DFT results

r2SCAN+rVV10 predicts that the D03 LaMg3(100)/tetragonal LaOF(100) interface has a shortest interatomic distance across the interface of 1.99 Å and an interfacial dipole energy of 2.20 eV.
r2SCAN+rVV10 gives the orthorhombic Ti3B4(001)/rock-salt KI(100) interface a shortest interatomic distance across the interface of 3.24 Å and an interfacial dipole energy of 2.42 eV.
r2SCAN+rVV10 gives the hexagonal Mg(10-10)/orthorhombic Ag2BaSnSe4(001) interface, fit 4 a shortest interatomic distance across the interface of 2.54 Å and an interfacial dipole energy of -0.841 eV.
r2SCAN+rVV10 predicts that the body-centered tetragonal In(001)/tetragonal PtS(101) interface has a shortest interatomic distance across the interface of 2.66 Å and an interfacial dipole energy of -1.19 eV.
r2SCAN+rVV10 gives the orthorhombic BaAu2P4(001)/tetragonal BaS3(100) interface a shortest interatomic distance across the interface of 2.18 Å.
r2SCAN+rVV10 gives the rutile RuO2(100)/cubic BP(110) interface a shortest interatomic distance across the interface of 1.42 Å and an interfacial dipole energy of 0.19 eV.
r2SCAN+rVV10 predicts that the orthorhombic BaAu2P4(111)/orthorhombic Sb2S3(100) interface has a shortest interatomic distance across the interface of 2.35 Å.
r2SCAN+rVV10 gives the tetragonal Sn(101)/paraelectric BaAl2O4(0001) interface a shortest interatomic distance across the interface of 2.13 Å and an interfacial dipole energy of 2.96 eV.
r2SCAN+rVV10 predicts that the cubic FeCo(110)/hexagonal NiSb(0001) interface has a shortest interatomic distance across the interface of 2.37 Å and a work function difference (FeCo minus NiSb) of 0.62 eV.
r2SCAN+rVV10 predicts that Pmmn RuB2(110) on P4/nmm AgLaOS(001) has a shortest interatomic distance across the interface of 2.12 Å and an interfacial dipole energy of 1.05 eV.
r2SCAN+rVV10 predicts that the L10 MnPt(110)/cubic GaAs(110) interface, fit 2 has a shortest interatomic distance across the interface of 2.54 Å and an interfacial dipole energy of 0.125 eV.
r2SCAN+rVV10 gives the tetragonal AlInAs2(001) [zincblende (100)]/tetragonal MgSiAs2(001) interface, fit 2 a shortest interatomic distance across the interface of 2.37 Å.
r2SCAN+rVV10 predicts that the rhombohedral PdCoO2(0001)/trigonal CaSb2O6(11-20) interface has a shortest interatomic distance across the interface of 1.95 Å and an interfacial dipole energy of -2.03 eV.
r2SCAN+rVV10 predicts that the L10 NbIr(101)/zinc-blende AlSb(110) interface has a shortest interatomic distance across the interface of 2.38 Å and an interfacial dipole energy of 0.0183 eV.
r2SCAN+rVV10 gives the monoclinic NbAs2(20-1)/rock-salt LiH(100) interface a shortest interatomic distance across the interface of 1.84 Å and an interfacial dipole energy of 0.861 eV.
r2SCAN+rVV10 gives the cubic LaP(100)/tetragonal PbTiO3(210) interface a shortest interatomic distance across the interface of 2.48 Å and an interfacial dipole energy of 0.10 eV.
r2SCAN+rVV10 predicts that R32 Ni3S2(21-31) on C2 BaTi2O5(10-1), fit 2 has a shortest interatomic distance across the interface of 1.92 Å and an interfacial dipole energy of 1.45 eV.
r2SCAN+rVV10 predicts that I-42d MgGeP2(001) on Fd-3m Ge(100) has a shortest interatomic distance across the interface of 2.37 Å.
r2SCAN+rVV10 predicts that the cubic PdCu3(100)/cubic ZnGa2O4(100) interface has a shortest interatomic distance across the interface of 1.88 Å.
r2SCAN+rVV10 predicts that the fcc Au(100)/orthorhombic Ba2PdF6(111) interface, fit 2 has a shortest interatomic distance across the interface of 2.27 Å and an interfacial dipole energy of 1.14 eV.
r2SCAN+rVV10 predicts that the orthorhombic GdAlO3(001)/trigonal SiO2(10-10) interface has a shortest interatomic distance across the interface of 1.61 Å.
r2SCAN+rVV10 predicts that the cubic Co2MnSi(110)/mullite-type Bi2Al4O9(010) interface has a shortest interatomic distance across the interface of 2.35 Å and an interfacial dipole energy of 1.22 eV.
r2SCAN+rVV10 predicts that the fcc Ag(100)/chalcopyrite MgGeP2(001) interface has a shortest interatomic distance across the interface of 2.51 Å.
r2SCAN+rVV10 gives the TaN(10-10) [P-6m2]/cubic PbS(100) interface a shortest interatomic distance across the interface of 3.09 Å and an interfacial dipole energy of 1.06 eV.
r2SCAN+rVV10 gives the hexagonal V2AlC(0001)/rhombohedral InGaZnO4(11-20) interface a shortest interatomic distance across the interface of 1.91 Å and an interfacial dipole energy of 0.96 eV.
r2SCAN+rVV10 gives the MoSi2-type TaNi2(110)/cubic CuBr(110) interface a shortest interatomic distance across the interface of 2.35 Å and an interfacial dipole energy of -0.20 eV.
r2SCAN+rVV10 predicts that the tetragonal CuAl2(110)/cubic HfO2(111) interface has a shortest interatomic distance across the interface of 1.82 Å and an interfacial dipole energy of 1.22 eV.
r2SCAN+rVV10 predicts that the monoclinic ZrSe3(001)/tetragonal BaAu2O4(112) interface has a shortest interatomic distance across the interface of 1.74 Å.
r2SCAN+rVV10 gives the β-Mo2N(001)/tetragonal Ba2SnO4(001) interface a shortest interatomic distance across the interface of 2.35 Å and an interfacial dipole energy of 2.94 eV.
r2SCAN+rVV10 gives the TiSi2(111) [Fddd]/hexagonal AlN(10-10) interface a shortest interatomic distance across the interface of 1.80 Å and an interfacial dipole energy of 1.06 eV.
r2SCAN+rVV10 gives the cubic HfW2(100)/cubic MnSe(100) interface a shortest interatomic distance across the interface of 2.64 Å and an interfacial dipole energy of 0.302 eV.
r2SCAN+rVV10 gives the monoclinic Ga2O3(100)/orthorhombic Zn2SnO4(001) [spinel (100)] interface a shortest interatomic distance across the interface of 1.92 Å.